First-principles data

hexagonal molybdenum phosphide by GGA-PBEsol → density of states within about 0.2 eV of the Fermi level 0.383 states/eV per atom, mean Fermi velocity 6.318 10⁵ m/s, Drude plasma energy (mean over directions) 5.561 eV, Drude plasma energy (in the basal plane) 5.260 eV, Drude plasma energy (along c) 6.118 eV, resistivity times mean free path, ρλ (mean over directions) 10.97 10⁻¹⁶ Ω m²
CaGe (Cmcm, no. 63) by GGA-PBEsol → volume 24.0 Å³ per atom
BiCoTh (F$\bar{4}$3m, no. 216) by r²SCAN+rVV10 → volume 23.6 Å³ per atom
F$_6$K$_2$NiPd (Pmn2$_1$, no. 31) by r²SCAN+U → largest atomic moment 1.72 μB, magnetisation 0.00 T
α-lithium aluminum oxide by GW (G₀W₀@PBE) → computed band gap 9.27 eV
AuCsTe (Pmma, no. 51), biaxial ε$_∥$ = -2.4%, (001) plane by HSE06@PBE → computed band gap 1.50 eV
gamma titanium aluminide, biaxial ε$_∥$ = +1.5%, (001) plane by optB88-vdW → resistivity times mean free path, ρλ (in the basal plane) 8.265 10⁻¹⁶ Ω m², resistivity times mean free path, ρλ (along c) 11.04 10⁻¹⁶ Ω m², mean in-plane stress, positive in tension 2.320 GPa
delafossite CuO$_2$Y (R$\bar{3}$m, no. 166) by GGA-PBEsol (remark: doubtful) → mean linear thermal expansion coefficient at 300 K 1.688 10⁻⁶/K, thermal expansion coefficient along the c axis at 300 K 0.011 10⁻⁶/K
RbLi2AsS4 (I-42m) by r²SCAN+rVV10 → volume 23.0 Å³ per atom
β-rubidium silanide by r²SCAN+rVV10 → net magnetic moment 0.00 μB per atom
zinc-blende titanium monocarbide by DFT-LDA → mean electron effective mass 0.55 electron masses
UB6 (Pm-3m) by GGA-PBE → density 7.48 g/cm³, energy above competing phases 109 meV/atom, cohesive energy 6.54 eV/atom, states at Fermi level 0.38 per eV per atom
Mg$_3$N$_5$TaZr (Cm, no. 8) by r2SCAN meta-GGA → density 6.41 g/cm³, cohesive energy 5.69 eV/atom
Na$_6$MgCH$_4$I$_8$ (Imm2, no. 44) by r2SCAN meta-GGA → density 3.43 g/cm³, energy above competing phases 83 meV/atom, cohesive energy 2.82 eV/atom
In2GaAlO6 (P-6m2) by r2SCAN meta-GGA → formation energy -2.26 eV per atom
Ba$_3$Gd$_4$O$_9$ (R32, no. 155) by r2SCAN meta-GGA → volume 17.7 Å³ per atom
BLu (Cmcm, no. 63) by GGA-PBE → volume 16.6 Å³ per atom
TaWC (P3m1), on the lattice of TaNbC by GGA-PBEsol → resistivity times mean free path, ρλ (in the basal plane) 11.65 10⁻¹⁶ Ω m², resistivity times mean free path, ρλ (along c) 10.28 10⁻¹⁶ Ω m²
ordered Sr$_{0.75}$Ca$_{0.25}$F$_2$ (Pm$\bar{3}$m, no. 221) by PET-OMAD-S (machine-learned potential) → bulk modulus 74 GPa
ordered Sn$_{0.5}$Ge$_{0.5}$O$_2$ (I4$_1$md, no. 109), neutral point defect V$_{O}$ (next to 2 Ge and 1 Sn), 36-site supercell, all Δμ = 0 relative to the elemental phases by GGA-PBE → formation energy 3.70 eV
BaCuTe$_2$ (P4/nmm, no. 129), wavelength: 633, thickness: 10 by r²SCAN, from the optical spectrum → plasma energy of the free electrons 4.76 eV
F$_8$SnTi (Cmmm, no. 65), freestanding sheet, layer number N = 1 by PET-OMAD-S+D3(BJ) (machine-learned potential) → cleavage energy 0.31 J/m²
thallium(I) chloride (TlCl) (P6$_3$/mmc, no. 194) by r²SCAN+rVV10, harmonic → lowest optical phonon at Γ (negative if imaginary) by r2SCAN 30 cm⁻¹, highest phonon at Γ without the LO shift by r2SCAN 170 cm⁻¹, lowest phonon among the waves that double the cell (negative if imaginary) by r2SCAN -33 cm⁻¹, most imaginary phonon (negative, or 0 if there is none) by r2SCAN -33 cm⁻¹, top of the phonon spectrum by r2SCAN 181 cm⁻¹
niobium phosphide (NbP) (P$\bar{6}$m2, no. 187), (11$\bar{2}$0) face, 8.3 Å thick film by GGA-PBEsol → density of states within about 0.2 eV of the Fermi level 0.529 states/eV per atom
ordered GaSb$_{0.25}$P$_{0.75}$ (P$\bar{4}$3m, no. 215) by r²SCAN0 → computed band gap 1.99 eV
Sr3As4 (Fdd2) by r²SCAN+rVV10 → formation energy -1.16 eV per atom
Cu$_2$LaO$_4$ (C2/c, no. 15) by r2SCAN meta-GGA → density 6.51 g/cm³, energy above competing phases -13 meV/atom
ZrO(SO4) (C2/c) by HSE06 hybrid DFT → computed least direct gap 5.17 eV
HfTi2SiO8 (Pm) by vdW-DF2 → hole mass (harmonic mean over directions) 1.998 m_e
Ba3NiSb6 (C2/m) by r2SCAN meta-GGA → computed band gap 0.00 eV
CsLiLu$_2$Se$_4$ (R$\bar{3}$m, no. 166) by an optimally tuned hybrid (PBE-based, with a spin-orbit correction) → computed excess of the least direct gap over the band gap, by the optimally tuned hybrid 0.78 eV
Bi$_2$O$_5$Rb$_2$ (P4/mmm, no. 123) by r2SCAN meta-GGA → density 6.74 g/cm³, energy above competing phases 67 meV/atom, cohesive energy 3.54 eV/atom, states at Fermi level 0.12 per eV per atom